Simulation summary

Within r2SCAN+rVV10, a (101) slab of Sr8Bi4OF2 (I4/mmm) (terminated by half a plane of SrO, with Sr beneath) is found to have a surface energy of 0.74 J/m².
Within MACE-MPA-0 (machine-learned potential), Cu2SnSe2Te (Imm2) is found to have a shear modulus (Hill average) of 18.21 GPa, a Young's modulus (Hill average) of 48.62 GPa, a Poisson's ratio (Hill average) of 0.335, a longitudinal speed of sound in a polycrystal of 3.586 km/s, a transverse speed of sound in a polycrystal of 1.787 km/s and an elastic Debye temperature of 202.1 K.
Within r2SCAN meta-GGA, a (01-11) slab of hexagonal lanthanum sesquioxide (P-3m1) is found to have a surface ionization energy of 5.01 eV.
BiFeO3(11-20)/SrTiO3(110) was studied in r2SCAN+rVV10, where its work of separation equals 2.72 J/m², its shortest distance across equals 1.91 Å and its interface dipole equals 0.60 eV.
Within r2SCAN meta-GGA, Pd2Pt5Ga (Pbam) is found to have an electrons per atom (filled shells, Ga 4p) of 2.1 and a band centre from the Fermi level (filled shells, Ga 4p) of -4.54 eV.
N-type conduction in Sr6CaSn(BO3)6 (R-3) was studied in HSE06+SOC, where its Seebeck coefficient at 900 K (doping 1e+18 per cm³) equals -579 μV/K, its Seebeck coefficient at 900 K (doping 1e+19 per cm³) equals -382 μV/K, its Seebeck coefficient at 900 K (doping 1e+20 per cm³) equals -193 μV/K and its Seebeck coefficient at 900 K (doping 1e+21 per cm³) equals -42 μV/K.
Within HISS, Pd5PtAg2 (P2/m) is found to have a lowest optical phonon at the zone centre (negative if imaginary) of 54.77 cm⁻¹.
Within PET-MAD, Reuss's bound at 300 K, on a structure that the potential relaxed and DFT didn't, rocksalt strontium monotelluride (Fm-3m) is found to have a bulk modulus of 34 GPa. When it is measured, the bulk modulus is 40 GPa.
Within r2SCAN meta-GGA, La2AuZn2 (C2/m) is found to have a reflectance (450 nm) of 53 %, a reflectance (550 nm) of 60 %, a reflectance (633 nm) of 63 % and a reflectance (650 nm) of 64 %.
A (110) slab of beta-barium fluorozirconate (thickness t = 15.8 Å) was studied in r2SCAN meta-GGA, where its surface electron affinity equals 1.89 eV.
MnPt2Te6 (C2/m) was studied in r2SCAN+SOC, where its magnetic anisotropy energy equals 1.4 meV per magnetic atom and its spin magnetisation equals 0.16 T.
Within r2SCAN meta-GGA, Y6CoSn2 (Imm2) is found to have a states at the Fermi level of 0.39 per eV per atom.
Nb3Fe4B7 (Cmcm) was studied in r2SCAN meta-GGA, where its states at the Fermi level per eV per atom of its element (Nb 4d) equals 0.40, its states at the Fermi level per eV per atom of its element (Fe 3d) equals 0.61 and its states at the Fermi level per eV per atom of its element (B 2p) equals 0.077.
Within PET-OMat-S (machine-learned potential), Ti4CoNi3Ge4 (I-42m) is found to have an elastic constant C44 of 64.06 GPa, a Poisson's ratio (Hill average) of 0.294, a longitudinal speed of sound in a polycrystal of 5.823 km/s, a transverse speed of sound in a polycrystal of 3.144 km/s and an elastic Debye temperature of 431.8 K.
Within r2SCAN+rVV10, Rb2AgAsS4 (P-1) is found to have a volume of 27.4 Å³ per atom.
ordered Mg0.5Zn0.5Te (I-42d) (+1% (110) biaxial strain, out-of-plane dimension fixed) was studied in HSE06 hybrid DFT, where its lowest optical phonon at the zone centre (negative if imaginary) equals 59.19 cm⁻¹.
Cd2ZnSe2Te (P3m1) was studied in r2SCAN meta-GGA, where its formation energy equals -0.70 eV per atom.
Within r2SCAN+rVV10, aluminium monotelluride (R-3m) is found to have an electrons per atom (filled shells, Al 3p) of 1.9, an electrons per atom (filled shells, Te 5s) of 1.7, a band centre from the valence band top (filled shells, Te 5s) of -11.63 eV, an electrons per atom (filled shells, Te 5p) of 4.3 and a band centre from the valence band top (filled shells, Te 5p) of -3.14 eV.
Within r2SCAN meta-GGA, C15 SmRu2 is found to have a density of 10.8 g/cm³.
Within r2SCAN+rVV10, Ag2CdGeTe4 (I-4) (for T = 300 K) is found to have a lattice thermal conductivity (a) of 0.85 W/(m K), a lattice thermal conductivity (b) of 0.85 W/(m K) and a lattice thermal conductivity (c) of 0.81 W/(m K).
C4H5N3O5 (P-1) was studied in r2SCAN+rVV10, where its mean electron effective mass equals 6.10 electron masses.
KNaOsBr6 (P-31c) was studied in r2SCAN+rVV10, where its sizes of spin moments (with spin-orbit coupling, Os) equals 1.15 μB.
A (11-1) slab of VSe4 (C2/c) (terminated by 2 Se, with Se beneath) was studied in r2SCAN+rVV10, where its outer atoms move out from slab middle (Se) equals 0.00 Å.
BaRhZn3 (Imma) was studied in r2SCAN meta-GGA, where its plasma frequency equals 3.32 eV, its rms Fermi velocity equals 4.89 ×10⁵ m/s, its resistivity times mean free path equals 23.3 ×10⁻¹⁶ Ω m², its lowest plasma frequency equals 2.86 eV, its highest plasma frequency equals 3.89 eV and its resistivity times mean free path along best axis equals 17.4 ×10⁻¹⁶ Ω m².